LiCu3TiSe4 (P-43m) by PET-MAD-S 1.6 (machine-learned potential) -> conventional cell volume (9 atoms) 187.2 Å³
V6NiP (P-3) by r2SCAN meta-GGA -> conventional cell volume 296.3 Å³, number of formula units Z 3
La2Al2Se (C2/m) by HSE06 hybrid DFT -> conventional cell volume 266.3 Å³, number of formula units Z 2, volume per atom 26.63 Å³
iodosyl trifluoride (P212121) by r2SCAN+rVV10 -> conventional cell volume (Z = 4) 296.2 Å³
AgCuHgSnSe4 (I-4) by r2SCAN+rVV10 -> conventional cell volume 414.2 Å³, number of formula units Z 2
Sr3In (P63/m) by r2SCAN meta-GGA -> conventional cell volume 345.3 Å³, number of atoms in the cell 8, volume per atom 43.16 Å³
DyNiB4 (I4/mmm) by DFT (PBE) -> conventional cell volume (Z = 8) 481.9 Å³
CaMg2As2 (P-3m1) by DFT (PBEsol) -> conventional cell volume (Z = 1) 114.7 Å³
ordered AuIn0.2Al0.8 (P4/mmm) by r2SCAN+SOC -> conventional cell volume (10 atoms) 170.9 Å³
In3GaTe2S2 (P3m1) by r2SCAN+D3(BJ) -> conventional cell volume (8 atoms) 237.6 Å³, volume per atom 29.70 Å³
Ca6ZrO8 (Fmmm) by r2SCAN meta-GGA -> conventional cell volume 849.0 Å³, number of formula units Z 4
FeCo3 (Pm-3m) by PET-OMat-S (machine-learned potential) -> conventional cell volume (Z = 1) 44.25 Å³